r²SCAN+rVV10 gives V3As2Se3 (P1) a net magnetic moment of 0.00 μB/formula unit.

r2SCAN predicts that Th2RhAgPb2 (P63mc) has a M_tot per f.u. of 0.00 μ_B.

r²SCAN+rVV10 gives SnGeF4 (Aem2) a magnetic moment of 0.00 μB/formula unit.

HSE06 gives Mg3VO4 (P2/c) a total magnetic moment of 0.00 μB per formula unit.

r2SCAN gives CaNi4Ga8 (I4/mmm) a magnetic moment of 0.00 μB per formula unit.

r2SCAN predicts that CoSnSi2 (P4/mbm) (remark: the magnetic order is undecided) has a total magnetic moment of 0.00 μB per formula unit.

HSE06 gives BaIrRhCu (R3m) a total magnetic moment of 1.27 μB/formula unit.

r2SCAN predicts that orthorhombic perovskite YbCrO3 has a total magnetic moment of 0.00 μB per formula unit.

r2SCAN gives Co3Ir (P21/m) a net magnetic moment of 6.1 μB/formula unit.

r2SCAN predicts that Cs2InBSe5 (Cc) has a magnetic moment of 0.00 μB/formula unit.

PBEsol gives SrLa16Au24Al7 (Cm) a net moment per formula unit of 0.00 μB.

r²SCAN+D4 predicts that (C5H6S4Br)2(Br2)(Br3)2 (P-1) has a M_tot per f.u. of 0.00 μ_B.

r²SCAN+rVV10 gives NaTlI (Cmcm) a total spin moment of 0.00 μB per formula unit.

HSE06 gives NaCaInAs2 (Cmc21) a magnetic moment of 0.00 μB/formula unit.

r²SCAN+U gives Na3Ni2OsO6 (C2/m) a magnetic moment of 0.00 μB/formula unit.

r²SCAN+rVV10 predicts that Cs4Sn2I7Br5 (Pm) has a magnetic moment of 0.00 μB per formula unit.

r²SCAN+rVV10 gives CsRb2TlAt4 (R-3m) a net moment per formula unit of 0.00 μB.

r2SCAN predicts that Ba2TaN3 (C2/c) has a total magnetic moment of 0.00 μB/formula unit.

HSE06 gives Rh3Co3Al2 (Pm) (remark: another spin order may be lower) a net magnetic moment of 6.62 μB/formula unit.

r2SCAN predicts that Au2InGaO4 (P-3m1) has a total magnetic moment of 0.00 μB/formula unit.

r²SCAN+rVV10 gives Na4BeC12H4(BH4) (P3m1) a net moment per formula unit of 0.00 μB.

r2SCAN predicts that ScBC (Cmcm) has a total magnetic moment per formula unit of 0.00 μB.

r2SCAN predicts that DyCrB4 (Pbam) (remark: 4f moments left out) has a magnetic moment of 0.00 μB per formula unit.

LDA (VWN) gives UGeSe (I4/mmm) (remark: other calculations of this phase find no net moment) a net magnetic moment of 1.72 μB per formula unit.

BLYP gives BaMnF4 (Cmc21) (remark: in its own antiferromagnetic order) a magnetic moment of 0.00 μB/formula unit.

PBEsol predicts that sarcopside-type Ni3P2O8 (P21/c) has a net magnetic moment of 6.00 μB per formula unit.

PBEsol gives Fe2Pt3Ni3 (Cm) (remark: another spin order may be lower) a magnetic moment of 8.16 μB/formula unit.

r2SCAN gives Sr2MnB6O12 (R-3) (remark: another spin order may be lower) a net magnetic moment of 5.00 μB per formula unit.

r²SCANh predicts that KCuO2 (Cmcm) has a total spin moment per formula unit of 0.00 μB.

r2SCAN predicts that Zr6O2N (Pnnm) has a magnetic moment of 0.00 μB/formula unit.

r²SCAN+rVV10 predicts that Tl2PbSe2 (R-3m) has a net magnetic moment of 0.00 μB per formula unit.

PBEsol gives MgMn2O3 (C2/m) a total magnetic moment of 0.00 μB per formula unit.